Calculated properties

| formula | symmetry | method | result |
|---|---|---|---|
| SrIn2Sn | P21/m | r2SCAN | unscreened Drude ħω_p 2.75 eV; lowest unscreened intraband plasma energy over electric-field directions 1.82 eV; lowest-energy plasmon 11.14 eV; absorptance averaged over the solar spectrum in the opaque limit 42 %; visible light transmittance of a 10 nm film 18 %; hyperbolic bandwidth 0.00 eV |
| Ti$_4$WIr$_3$ | I4/mmm, tetragonal | r2SCAN | unscreened Drude ħω_p 3.95 eV; lowest unscreened intraband plasma energy over electric-field directions 2.99 eV; lowest-energy plasmon 13.54 eV; absorptance averaged over the solar spectrum in the opaque limit 40 %; visible light transmittance of a 10 nm film 9 %; hyperbolic bandwidth 0.00 eV |
| ScZr$_2$Cu | I4/mmm, tetragonal | r2SCAN | unscreened Drude ħω_p 3.11 eV; lowest unscreened intraband plasma energy over electric-field directions 2.80 eV; lowest-energy plasmon 14.64 eV; −ε′/ε″ (633 nm) 0.35; absorptance averaged over the solar spectrum in the opaque limit 37 %; visible light transmittance of a 10 nm film 26 % |
| ZrPd2Au | Pmmn | r2SCAN | unscreened Drude ħω_p 4.59 eV; lowest unscreened intraband plasma energy over electric-field directions 3.71 eV; lowest-energy plasmon 12.20 eV; absorptance averaged over the solar spectrum in the opaque limit 47 %; visible light transmittance of a 10 nm film 21 %; hyperbolic bandwidth 0.00 eV |